Mg3Nb6O11 (P-3m1) by r2SCAN meta-GGA -> constant-volume heat capacity (Cv, 50 K) 26 J/(mol K), constant-volume heat capacity (Cv, 100 K) 116 J/(mol K), constant-volume heat capacity (Cv, 200 K) 290 J/(mol K), constant-volume heat capacity (Cv, 298 K) 378 J/(mol K), constant-volume heat capacity (Cv, 600 K) 464 J/(mol K), constant-volume heat capacity (Cv, 1000 K) 486 J/(mol K)
Ca₃MgSe₄ (P4/mmm) by r²SCAN+rVV10 -> constant-volume heat capacity (Cv, 50 K) 63.2 J/(mol K), constant-volume heat capacity (Cv, 100 K) 134.4 J/(mol K), constant-volume heat capacity (Cv, 200 K) 178.4 J/(mol K), constant-volume heat capacity (Cv, 298 K) 189.6 J/(mol K), constant-volume heat capacity (Cv, 600 K) 196.8 J/(mol K), constant-volume heat capacity (Cv, 1000 K) 198.4 J/(mol K)
K₃Tm(PO₄)₂ (P2₁/m) by r2SCAN meta-GGA -> constant-volume heat capacity (Cv, 50 K) 55 J/(mol K), constant-volume heat capacity (Cv, 100 K) 132 J/(mol K), constant-volume heat capacity (Cv, 200 K) 209 J/(mol K), constant-volume heat capacity (Cv, 298 K) 252 J/(mol K), constant-volume heat capacity (Cv, 600 K) 311 J/(mol K), constant-volume heat capacity (Cv, 1000 K) 333 J/(mol K)
BaCa₂Y₆O₁₂ (P6̄) by r2SCAN meta-GGA -> constant-volume heat capacity (Cv, 50 K) 69 J/(mol K), constant-volume heat capacity (Cv, 100 K) 195 J/(mol K), constant-volume heat capacity (Cv, 200 K) 363 J/(mol K), constant-volume heat capacity (Cv, 298 K) 437 J/(mol K), constant-volume heat capacity (Cv, 600 K) 498 J/(mol K), constant-volume heat capacity (Cv, 1000 K) 514 J/(mol K)
Sr2TeSe (R-3m) by r²SCAN+rVV10 -> constant-volume heat capacity (Cv, 50 K) 48.4 J/(mol K), constant-volume heat capacity (Cv, 100 K) 81.2 J/(mol K), constant-volume heat capacity (Cv, 200 K) 94.4 J/(mol K), constant-volume heat capacity (Cv, 298 K) 97.2 J/(mol K), constant-volume heat capacity (Cv, 600 K) 99.2 J/(mol K), constant-volume heat capacity (Cv, 1000 K) 99.6 J/(mol K)
orthorhombic SRO (SrRuO3) by r2SCAN meta-GGA -> constant-volume heat capacity (Cv, 50 K) 16.0 J/(mol K), constant-volume heat capacity (Cv, 100 K) 46.0 J/(mol K), constant-volume heat capacity (Cv, 200 K) 84.5 J/(mol K), constant-volume heat capacity (Cv, 298 K) 102.0 J/(mol K), constant-volume heat capacity (Cv, 600 K) 118.0 J/(mol K), constant-volume heat capacity (Cv, 1000 K) 122.0 J/(mol K)
FePt3O8 (P63mc) by r2SCAN meta-GGA -> constant-volume heat capacity (Cv, 50 K) 28 J/(mol K), constant-volume heat capacity (Cv, 100 K) 76 J/(mol K), constant-volume heat capacity (Cv, 200 K) 163 J/(mol K), constant-volume heat capacity (Cv, 298 K) 218 J/(mol K), constant-volume heat capacity (Cv, 600 K) 275 J/(mol K), constant-volume heat capacity (Cv, 1000 K) 290 J/(mol K)
InAl2CrS6 (C2/c) by r2SCAN meta-GGA -> constant-volume heat capacity (Cv, 50 K) 43 J/(mol K), constant-volume heat capacity (Cv, 100 K) 110 J/(mol K), constant-volume heat capacity (Cv, 200 K) 187 J/(mol K), constant-volume heat capacity (Cv, 298 K) 216 J/(mol K), constant-volume heat capacity (Cv, 600 K) 240 J/(mol K), constant-volume heat capacity (Cv, 1000 K) 246 J/(mol K)
Li7NbO6 (R3) by r2SCAN meta-GGA -> constant-volume heat capacity (Cv, 50 K) 14 J/(mol K), constant-volume heat capacity (Cv, 100 K) 66 J/(mol K), constant-volume heat capacity (Cv, 200 K) 182 J/(mol K), constant-volume heat capacity (Cv, 298 K) 249 J/(mol K), constant-volume heat capacity (Cv, 600 K) 318 J/(mol K), constant-volume heat capacity (Cv, 1000 K) 337 J/(mol K)
CoTiTeO₆ (P3̄1c) by r²SCAN+U -> constant-volume heat capacity (Cv, 50 K) 19.8 J/(mol K), constant-volume heat capacity (Cv, 100 K) 58.5 J/(mol K), constant-volume heat capacity (Cv, 200 K) 124.2 J/(mol K), constant-volume heat capacity (Cv, 298 K) 163.8 J/(mol K), constant-volume heat capacity (Cv, 600 K) 205.2 J/(mol K), constant-volume heat capacity (Cv, 1000 K) 216.9 J/(mol K)
calcium hexaaluminate (CaAl12O19) (P6₃mc) by r2SCAN meta-GGA -> constant-volume heat capacity (Cv, 50 K) 29 J/(mol K), constant-volume heat capacity (Cv, 100 K) 122 J/(mol K), constant-volume heat capacity (Cv, 200 K) 352 J/(mol K), constant-volume heat capacity (Cv, 298 K) 515 J/(mol K), constant-volume heat capacity (Cv, 600 K) 704 J/(mol K), constant-volume heat capacity (Cv, 1000 K) 762 J/(mol K)
MoCoB (Pnma) by r2SCAN meta-GGA -> constant-volume heat capacity (Cv, 50 K) 4.8 J/(mol K), constant-volume heat capacity (Cv, 100 K) 22.8 J/(mol K), constant-volume heat capacity (Cv, 200 K) 47.7 J/(mol K), constant-volume heat capacity (Cv, 298 K) 59.4 J/(mol K), constant-volume heat capacity (Cv, 600 K) 70.2 J/(mol K), constant-volume heat capacity (Cv, 1000 K) 73.2 J/(mol K)
spinel Cu₂GeO₄ (I4₁/amd) by r2SCAN meta-GGA -> constant-volume heat capacity (Cv, 50 K) 19.6 J/(mol K), constant-volume heat capacity (Cv, 100 K) 55.3 J/(mol K), constant-volume heat capacity (Cv, 200 K) 104.3 J/(mol K), constant-volume heat capacity (Cv, 298 K) 131.6 J/(mol K), constant-volume heat capacity (Cv, 600 K) 161.0 J/(mol K), constant-volume heat capacity (Cv, 1000 K) 169.4 J/(mol K)
AlB2-type TaB2 (P6/mmm) by r2SCAN meta-GGA -> constant-volume heat capacity (Cv, 50 K) 8.7 J/(mol K), constant-volume heat capacity (Cv, 100 K) 19.5 J/(mol K), constant-volume heat capacity (Cv, 200 K) 36.0 J/(mol K), constant-volume heat capacity (Cv, 298 K) 49.2 J/(mol K), constant-volume heat capacity (Cv, 600 K) 66.3 J/(mol K), constant-volume heat capacity (Cv, 1000 K) 71.4 J/(mol K) [experiment: heat capacity 48.12 J/(mol K) (AlB2 type)]
Sr2MgIrO6 (I4/m) by r2SCAN meta-GGA -> constant-volume heat capacity (Cv, 50 K) 38 J/(mol K), constant-volume heat capacity (Cv, 100 K) 92 J/(mol K), constant-volume heat capacity (Cv, 200 K) 162 J/(mol K), constant-volume heat capacity (Cv, 298 K) 197 J/(mol K), constant-volume heat capacity (Cv, 600 K) 233 J/(mol K), constant-volume heat capacity (Cv, 1000 K) 243 J/(mol K)
CuI (P-3m1) by r²SCAN+rVV10 -> constant-volume heat capacity (Cv, 50 K) 28.2 J/(mol K), constant-volume heat capacity (Cv, 100 K) 41.8 J/(mol K), constant-volume heat capacity (Cv, 200 K) 47.6 J/(mol K), constant-volume heat capacity (Cv, 298 K) 48.8 J/(mol K), constant-volume heat capacity (Cv, 600 K) 49.6 J/(mol K), constant-volume heat capacity (Cv, 1000 K) 49.8 J/(mol K) [experiment: CuI (F-43m): heat capacity 54.1 J/(mol K) (298 K)]
SrCaGe (Pnma) by r2SCAN meta-GGA -> constant-volume heat capacity (Cv, 50 K) 31.5 J/(mol K), constant-volume heat capacity (Cv, 100 K) 56.7 J/(mol K), constant-volume heat capacity (Cv, 200 K) 69.3 J/(mol K), constant-volume heat capacity (Cv, 298 K) 72.3 J/(mol K), constant-volume heat capacity (Cv, 600 K) 74.1 J/(mol K), constant-volume heat capacity (Cv, 1000 K) 74.7 J/(mol K)
defect chalcopyrite manganese gallium selenide (MnGa2Se4) by r2SCAN meta-GGA -> constant-volume heat capacity (Cv, 50 K) 59.5 J/(mol K), constant-volume heat capacity (Cv, 100 K) 114.1 J/(mol K), constant-volume heat capacity (Cv, 200 K) 154.0 J/(mol K), constant-volume heat capacity (Cv, 298 K) 164.5 J/(mol K), constant-volume heat capacity (Cv, 600 K) 172.2 J/(mol K), constant-volume heat capacity (Cv, 1000 K) 173.6 J/(mol K)
magnesium dititanate (MgTi2O5) (Cmc2₁) by r2SCAN meta-GGA -> constant-volume heat capacity (Cv, 50 K) 12.0 J/(mol K), constant-volume heat capacity (Cv, 100 K) 48.0 J/(mol K), constant-volume heat capacity (Cv, 200 K) 110.4 J/(mol K), constant-volume heat capacity (Cv, 298 K) 145.6 J/(mol K), constant-volume heat capacity (Cv, 600 K) 182.4 J/(mol K), constant-volume heat capacity (Cv, 1000 K) 192.8 J/(mol K) [experiment: MgTi2O5 (Cmcm): heat capacity 147 J/(mol K) (298.15 K)]
Ag2ZnGeSe4 (I-4) by r2SCAN meta-GGA -> constant-volume heat capacity (Cv, 50 K) 84.8 J/(mol K), constant-volume heat capacity (Cv, 100 K) 143.2 J/(mol K), constant-volume heat capacity (Cv, 200 K) 180.8 J/(mol K), constant-volume heat capacity (Cv, 298 K) 190.4 J/(mol K), constant-volume heat capacity (Cv, 600 K) 197.6 J/(mol K), constant-volume heat capacity (Cv, 1000 K) 198.4 J/(mol K)
CaMn2As2 (P-3m1) by r2SCAN meta-GGA -> constant-volume heat capacity (Cv, 50 K) 33.0 J/(mol K), constant-volume heat capacity (Cv, 100 K) 80.0 J/(mol K), constant-volume heat capacity (Cv, 200 K) 110.5 J/(mol K), constant-volume heat capacity (Cv, 298 K) 118.0 J/(mol K), constant-volume heat capacity (Cv, 600 K) 123.0 J/(mol K), constant-volume heat capacity (Cv, 1000 K) 124.0 J/(mol K)
Ca₂(AsO₄)Cl (Pbcm) by r2SCAN meta-GGA -> constant-volume heat capacity (Cv, 50 K) 28.8 J/(mol K), constant-volume heat capacity (Cv, 100 K) 80.0 J/(mol K), constant-volume heat capacity (Cv, 200 K) 132.8 J/(mol K), constant-volume heat capacity (Cv, 298 K) 157.6 J/(mol K), constant-volume heat capacity (Cv, 600 K) 184.8 J/(mol K), constant-volume heat capacity (Cv, 1000 K) 193.6 J/(mol K)
PbSe3 (P21/m) by r²SCAN+rVV10 -> constant-volume heat capacity (Cv, 50 K) 56.0 J/(mol K), constant-volume heat capacity (Cv, 100 K) 80.0 J/(mol K), constant-volume heat capacity (Cv, 200 K) 92.8 J/(mol K), constant-volume heat capacity (Cv, 298 K) 96.4 J/(mol K), constant-volume heat capacity (Cv, 600 K) 98.8 J/(mol K), constant-volume heat capacity (Cv, 1000 K) 99.6 J/(mol K)
La2AlCrO6 (C2/m) by r²SCAN+U -> constant-volume heat capacity (Cv, 50 K) 28 J/(mol K), constant-volume heat capacity (Cv, 100 K) 75 J/(mol K), constant-volume heat capacity (Cv, 200 K) 151 J/(mol K), constant-volume heat capacity (Cv, 298 K) 191 J/(mol K), constant-volume heat capacity (Cv, 600 K) 232 J/(mol K), constant-volume heat capacity (Cv, 1000 K) 243 J/(mol K)